DFT results

| formula | symmetry | theory | energy below which phonons contribute half of the electrical resistivity at 77 K [meV] |
|---|---|---|---|
| rocksalt tin monoarsenide | - | DFT (r2SCAN) | 14 |
| Ge2 In1 Pr2 | P4/mbm, tetragonal | DFT (r2SCAN) | 10 |
| Al2 Hf6 N1 | Fm-3m, cubic | PBEsol+SOC | 12 |
| Cu6 Ge1 Zn1 | P-6m2, hexagonal | DFT (r2SCAN) | 14 |
| YScAu4 | P4/mmm | PBEsol+SOC | 8.9 |
| Os | P63/mmc | PBEsol+SOC | 19 |
| In6 Pt1 Sr1 | P4/mmm, tetragonal | PBEsol+SOC | 7.0 |
| Al3 Au4 | I4/mmm, tetragonal | DFT (r2SCAN) | 4.6 |